Simulation summary

Crystal  Symmetry  Theory  Result
FrHCl₂  Immm  r2SCAN+rVV10  hole eff. mass (c direction) 0.60 m0; a-axis hole effective mass 26 m0
CsKLiBr₃  Cmcm  r2SCAN+rVV10  a-axis hole effective mass 1.7 m0; hole effective mass along the b axis 5.0 m0; hole eff. mass (c direction) 39 m0
ramsdellite MnO2  Pnma  r2SCAN+U  hole eff. mass (c direction) 2.5 m0; hole effective mass along the b axis 4.1 m0; a-axis hole effective mass 5.6 m0
Ca₂TmPaO₆  R3  DFT (r2SCAN)  effective hole mass parallel to the ab plane 2.0 m0; hole eff. mass (c direction) 2.2 m0
CuAsSe2  Pnma  r2SCAN+rVV10  hole effective mass along the b axis 0.29 m0; a-axis hole effective mass 1.3 m0; hole eff. mass (c direction) 1.7 m0
SrIn₂Se₄  Cccm  r2SCAN+rVV10  hole effective mass along the b axis 0.51 m0; hole eff. mass (c direction) 1.0 m0; a-axis hole effective mass 1.3 m0
Cs₃K₂NpO₆  C2/m  DFT (r2SCAN)  hole effective mass m_h* at 4° from the (001) normal 1.9 m0; m_h* (4° from a) 4.0 m0; hole effective mass along the b axis 6.9 m0
Tl₂MgNpS₄  P2/m  r2SCAN+rVV10  hole effective mass m_h* at 13° from the (001) normal 0.35 m0; m_h* (13° from a) 1.5 m0; hole effective mass along the b axis 2.3 m0
MnAl₂Se₂S₂  C2  DFT (r2SCAN)  hole band mass in a direction inclined at 19° to [001] 2.7 m0; hole effective mass along the b axis 3.5 m0; valence-band hole effective mass at an angle of 19° to the reciprocal axis a* 5.2 m0
FeF3  R-3  r2SCAN+U+rVV10  effective hole mass parallel to the ab plane 17 m0; hole eff. mass (c direction) 17 m0
Cs3YSc2Te6  C2/m  r2SCAN+rVV10  a-axis hole effective mass 0.34 m0; hole effective mass along the b axis 0.35 m0; m_h* (⊥ ab plane) 3.1 m0
Ba3CoO5  I4/mcm  r2SCAN+U  effective hole mass parallel to the ab plane 1.0 m0
Rb₃AuS₂  R3̄c  r2SCAN+rVV10  effective hole mass parallel to the ab plane 7.2 m0; hole eff. mass (c direction) 9.2 m0
Tl₃Ce₂YS₆  C2/m  r2SCAN+rVV10  hole effective mass along the b axis 34 m0; m_h* (2° from a) 35 m0
CuSbOS  P4/nmm  DFT (r2SCAN)  effective hole mass parallel to the ab plane 0.44 m0; hole eff. mass (c direction) 2.0 m0
K₄Y₃BiO₈  R3̄m  DFT (r2SCAN)  effective hole mass parallel to the ab plane 1.3 m0; hole eff. mass (c direction) 11 m0
Ti₃Ni₄Bi₄  I4̄2m  DFT (r2SCAN)  effective hole mass parallel to the ab plane 0.63 m0; hole eff. mass (c direction) 28 m0
KCe₂InBr₈  P2/m  r2SCAN+U  hole effective mass m_h* at 6° from the (001) normal 1.3 m0; m_h* (6° from a) 2.2 m0; hole effective mass along the b axis 4.7 m0
C11H18Cl2N4OZn  P-1  r2SCAN+rVV10  hole effective mass along a direction 9° from [11̄0] 9.1 m0; hole effective mass along a direction 15° from [110] 20 m0
Na₄Sc₃AlO₈  R3̄m  DFT (r2SCAN)  effective hole mass parallel to the ab plane 1.4 m0; hole eff. mass (c direction) 9.2 m0
Li₂PbVCl₆  R3  r2SCAN+U  effective hole mass parallel to the ab plane 23 m0
MnTiS₃  R3̄  DFT (r2SCAN)  effective hole mass parallel to the ab plane 1.9 m0; hole eff. mass (c direction) 1.1 m0
Y₂InCl₇  Pnma  r2SCAN+rVV10  hole effective mass along the b axis 1.2 m0; hole eff. mass (c direction) 18 m0; a-axis hole effective mass 27 m0
Ba₃ZnTiWO₉  P6₃mc  DFT (r2SCAN)  effective hole mass parallel to the ab plane 2.8 m0; hole eff. mass (c direction) 3.2 m0